Computed values

PBE predicts that Sc2YAlO6 (R3, rhombohedral) has a cell volume V (hexagonal axes, Z = 3) of 345.0 Å³.
r2SCAN gives Zr3TaZn8 (R3m, rhombohedral) a volume of the conventional unit cell (hexagonal axes) of 576.7 Å³ and a number of formula units Z of 3.